Computed values

Sc3MnRu2 (P4/mmm) | r2SCAN meta-GGA (remark: metallic, and in good metals electrons carry most of the heat) | bulk over shear modulus: 1.93 | longitudinal sound speed: 5.46 km/s | transverse sound speed: 3.02 km/s | mean sound speed: 3.37 km/s | Debye temperature: 387 K | minimum lattice thermal conductivity: 0.95 W/(m K)
Sr5Au4Ge (P4/mmm) | r2SCAN meta-GGA | width of hyperbolic range: 0.00 eV | mean interband ε2 from 800 to 2500 nm: 20
TiMo3As4 (Pm) | r2SCAN meta-GGA | unscreened plasma energy of free electrons: 2.62 eV | least unscreened plasma energy over polarisations: 2.18 eV | lowest plasmon: 21.29 eV | sunlight absorbed by an opaque piece: 47 % | daylight through a 10 nm film: 26 % | width of hyperbolic range: 0.00 eV
PbUO2(SeO3)2 (Pmc2_1), interstitial Pb, in the growth environment that most promotes this defect | r2SCAN with HSE06 band edges (remark: further charges may be stable) | formation energy with Fermi level in mid gap: 1.01 eV
Sc2CoAl8 (P4/mmm), (113) surface, ending in 2 Al over ScAl | r2SCAN meta-GGA | work function: 4.43 eV
alpha-tellurium(IV) oxide (P4_12_12), Fe dopant on a Te site, site fraction 1/16 | HSE06 hybrid DFT | calculated widest gap near the Fermi level: 1.334 eV | calculated gap between filled and empty levels: 1.334 eV | net spin moment of the cell: 4 μB | largest spin moment on one atom: 3.246 μB [experiment: undoped TeO2 (α, P41212): optical gap 3.75 eV]
Zn3H2Cl4 (Fdd2) | HSE06 hybrid DFT | formation energy: -0.85 eV/atom
wurtzite zinc(II) sulfide (P6_3mc), S-site vacancy, in the growth environment that most promotes this defect | r2SCAN with HSE06 band edges (remark: further charges may be stable) | formation energy with Fermi level in mid gap: 2.08 eV
indium gallium zinc oxide (P2/m), complex of a Ga-site vacancy and a Hf dopant on an In site, atomically ordered alloy | HSE06 hybrid DFT (remark: Hf_In–v_Ga(+2) can rearrange into a lower defect; the host may rearrange around Hf_In–v_Ga(+2); the host may rearrange around Hf_In–v_Ga(+1); Hf_In–v_Ga can rearrange into a lower defect) | transition level above valence band (+2/+1): 0.62 eV | transition level below conduction band (+2/+1): 2.36 eV
Pd3Cu2Sb (Cmmm) | HSE06 hybrid DFT | formation energy: -0.40 eV/atom
CaYNi (Cmcm) | r2SCAN meta-GGA | wavelength (dip in reflectance): 670 nm | reflectance (dip in reflectance): 54 %
Y4CoRu (C2/c) | r2SCAN meta-GGA | mean Bader basin volume (Y): 20.2 Å³ | mean Bader basin volume (Co): 27.9 Å³ | mean Bader basin volume (Ru): 39.5 Å³
KCoO2 (P4/nmm) | r2SCAN+U shifted to the HSE06 gap | refractive index at 589 nm (across c): 1.95 | refractive index at 589 nm (along c): 2.13
InGaSbAs (Cc) | r2SCAN meta-GGA | mean distance from As to its 4 nearest neighbours: 2.567 Å | mean distance from Sb to its 4 nearest neighbours: 2.734 Å
Sr2ScWO6 (P-1) | r2SCAN+U | energy above hull: 0.0 meV/atom | density: 6.40 g/cm³
hexagonal WS2 (0001) with a hexagonal BaNiO3 (10-10) overlayer | r2SCAN+rVV10 | work of separation: 0.36 J/m² | shortest distance across: 3.38 Å | interface dipole: -0.48 eV
CuScSnSe3 (P2_1/m) | r2SCAN meta-GGA | elastic constant (C46): 1.3 GPa
TaV2Mo6 (P-1) | r2SCAN meta-GGA | field gradient Vzz (Ta): 2.67 ×10²¹ V/m² | field gradient's asymmetry (Ta): 0.33 | quadrupole coupling size (Ta): 204 MHz | highest NQR line (Ta): 43.3 MHz | field gradient Vzz (V): 0.51 ×10²¹ V/m² | field gradient's asymmetry (V): 0.88
Hf6SiGe5 (C2) | DFT (PBEsol) | density of states within about 0.4 eV of the Fermi level: 0.331 states/eV per atom
τ4-FeAl3Si2 (Pbcn) | r2SCAN meta-GGA | phonon energy below which half of the resistivity at 77 K lies: 19 meV
CaIn4 (Imma) | r2SCAN meta-GGA | shear modulus: 9.4 GPa | Young's modulus: 26.3 GPa | Poisson ratio: 0.40 | density: 6.37 g/cm³ | hydrostatic bulk modulus: 41.9 GPa | universal anisotropy index: 0.94
Mg3ZnSe4 (Amm2), -2% biaxial strain in the (010) plane | r2SCAN meta-GGA | lowest optical phonon at the zone centre (negative if imaginary): 19.65 cm⁻¹ | mean electronic relative permittivity: 4.503 | long-wavelength refractive index (mean over directions): 2.122
cubic FeNi3 (100) with a hexagonal ZrB2 (11-20) overlayer | r2SCAN+rVV10 | work of separation: 4.49 J/m² | shortest distance across: 2.05 Å | contact potential: -0.870 eV
CaFeTaO5 (C2/c) | r2SCAN+U | gap slope with pressure: 12.2 meV/GPa | calculated gap slope with log volume: -1.06 eV | log moment slope with log volume: 0.02 | hydrostatic bulk modulus: 86.7 GPa
ordered Al0.6In0.4N (Immm) | r2SCAN meta-GGA | density: 6.217 g/cm³ | mean distance to the nearest neighbour: 2.095 Å | lattice constant a: 3.033 Å | lattice constant b: 4.380 Å | lattice constant c: 15.31 Å | mean distance from the Al site to its 6 nearest neighbours: 2.136 Å
PbScO(AsO4) (C2/c) | r2SCAN meta-GGA | nearest neighbours (As–O): 1.68 Å | nearest neighbours (Sc–O): 1.99 Å | nearest neighbours (Pb–O): 2.22 Å
NiCu2Al (F-43m), cell parameters taken from PtCu2Al | r2SCAN meta-GGA (remark: without LO-TO splitting) | highest zone-center phonon: 256 cm-1
Y5Cu2Te2 (Cmce) | r2SCAN+rVV10 | field gradient Vzz (Cu): 1.02 ×10²¹ V/m² | field gradient's asymmetry (Cu): 0.57 | quadrupole coupling size (Cu): 5.40 MHz | highest NQR line (Cu): 2.84 MHz | field gradient Vzz (Te): 3.92 ×10²¹ V/m² | field gradient's asymmetry (Te): 0.96
thorium(IV) selenide (Pnma) | HSE06 + spin-orbit coupling | undoped Seebeck coefficient with scattering by density of states (600 K): -86 μV/K | undoped Seebeck coefficient with scattering by density of states (900 K): -222 μV/K
Fe4CoBe20Al5 (I-4) | r2SCAN meta-GGA | bulk modulus: 141 GPa
SrCuAu4Sn2 (R-3m) | r2SCAN meta-GGA | mean Bader basin volume (Sr): 19.8 Å³ | mean Bader basin volume (Cu): 11.8 Å³ | mean Bader basin volume (Au): 24.8 Å³ | mean Bader basin volume (Sn): 21.8 Å³
Ca3Mg7Zn2 (R-3m) | r2SCAN meta-GGA | plasma frequency: 4.56 eV | rms Fermi velocity: 5.98 ×10⁵ m/s | resistivity times mean free path: 15.5 ×10⁻¹⁶ Ω m² | lowest plasma frequency: 4.32 eV | highest plasma frequency: 5.02 eV | resistivity times mean free path along best axis: 13.7 ×10⁻¹⁶ Ω m²